## MnPtSb (space group F4̄3m, No. 216), recoil-free γ-ray resonance absorption by antimony-121
r2SCAN meta-GGA results
isomer shift against InSb (Sb): 1.40 mm/s
quadrupole coupling (Sb): 0.00 mm/s

## Ni₂MnSbO₆ (space group P1, No. 1), recoil-free γ-ray resonance absorption by antimony-121
r2SCAN meta-GGA results
isomer shift against InSb (Sb): 7.03 mm/s
quadrupole coupling (Sb): 4.25 mm/s
field gradient Vzz (Sb): -9.68 ×10²¹ V/m²
field gradient's asymmetry (Sb): 0.11